Within r2SCAN, Hf3CoNi2Al3 (P-62m) is found to have a V/N of 15 Å³/atom.
In(Cd) in ordered CdGe0.5Si0.5As2 (No. 82) (Wyckoff position 2a (0, 0, 0)) was studied in r2SCAN+rVV10 with HSE06 band edges, where its transition level ε(+1/0) measured from the VBM equals 1.00 eV and its transition level ε(+1/0) measured down from the CBM equals 0.01 eV.
Within r2SCAN, Mg2AgAu5 (No. 55) is found to have a ρλ product along the least favorable axis of 11.1 ×10⁻¹⁶ Ω m².
Within HSE06, Cu2ZnIn2S5 (Cm) is found to have a theoretical minimum direct energy gap of 1.19 eV, a mass density of 4.55 g/cm^3 and a formation energy ΔEcp relative to the most competing phases of 12 meV atom⁻¹.
TlCdCl2F (No. 11) was studied in r2SCAN+rVV10, where its energy above the ground-state hull equals 42 meV atom⁻¹, its E_coh equals 3.09 eV/atom, its mass density equals 5.59 g/cm^3 and its heat of formation with spin-orbit effects included equals -1.610 eV/atom.
C10H10N4O2S2 (No. 2) was studied in r2SCAN+rVV10, where its effective mass of electrons equals 6.50 m_0.
h-TiAl2 was studied in optB88-vdW, where its near-Fermi-level density of states (DOS, window half-width ≈ 0.4 eV) equals 0.475 states/eV per atom.
Within PBEsol, RbMg3CdP3 (No. 25) is found to have a Debye temperature from elastic constants of 261.0 K.
Within r2SCAN+D3(BJ)-ATM, CdBi2HfO6 (No. 146) (constrained to the MgBi2HfO6 lattice) is found to have a lowest zone-center optical phonon frequency (negative if imaginary) of 98.02 1/cm, an average electronic part of the relative permittivity of 5.598, an orientationally averaged refractive index in the long-wavelength limit of 2.366 and a refractive index difference ne − no of -0.088.
Within r2SCAN, HgGaPaO5 (No. 15) is found to have an electron effective mass along b of 0.87 m_0, an electron effective mass perpendicular to the bc plane of 0.89 m_0 and an electron effective mass along the c axis of 1.2 m_0.
Within r2SCAN, CuCd2TeO6 (No. 12) is found to have a V/N of 12 Å³/atom.
Within r2SCAN+rVV10, As10Te3 (No. 166) is found to have a bulk modulus of 41 GPa.
Rb2CoBr2F2 (No. 12) was studied in r2SCAN+U+rVV10, where its paramagnetic Curie temperature θp equals 5.7 K.
Within r2SCAN, Y4IrGe8 (No. 25) is found to have a ρλ product along the least favorable axis of 88.0 ×10⁻¹⁶ Ω m².
SrCuZnF6 (No. 5) was studied in r2SCAN, where its m* of holes at 2° from the c-axis equals 48 m_0.
Within r2SCAN, Co3Ni2 (No. 166) is found to have a bare plasma frequency ωpl of 7.08 eV, an RMS Fermi velocity of 4.80 ×10⁵ m/s, a figure of merit ρ0λ of 6.22 ×10⁻¹⁶ Ω m², a lowest plasma frequency ωp of 6.24 eV, a maximum Drude plasma frequency of 7.46 eV and a product of bulk resistivity and mean free path (ρ0λ) along the optimal axis of 5.20 ×10⁻¹⁶ Ω m².